Calculated properties

Formula  Symmetry  experiment  Theory  Bulk elastic modulus [GPa]
monoclinic K2TeS3  P2_1/c, no. 14  -  r²SCAN+rVV10  15
Ta5Ge  Cmmm  -  DFT (r2SCAN)  201
Ba2Sr3Mg4  P-3m1  -  DFT (r2SCAN)  16
C4H4F3LiO6S  P21/c  -  r²SCAN+rVV10  14
tetragonal intermetallic Sc4Mg3Ga  P4/mmm, no. 123  -  DFT (r2SCAN)  57
trigonal scandium aluminum oxide Sc9Al3O2  P-3m1, no. 164  -  DFT (r2SCAN)  91
Ba3SrGe2  Ibam  -  DFT (r2SCAN)  20
rocksalt LaTe  -  bulk modulus = 60.6 GPa  PET-OMat, Reuss's bound at 300 K, on a structure that the potential relaxed and DFT didn't  51